First-principles data

[r2SCAN+rVV10] amorphous Ge44As24Se32 (at.%) (remark: a learned potential made the glass): density = 4.85 g/cm³